First-principles data

gallium phosphide (GaP), temperature: 300, grain: 1 by r²SCAN => κ_L along c at 300 K (r2SCAN-BTE) 102.07 W/m·K; vs experiment: thermal conductivity = 75.2 W/(m K) (300 K)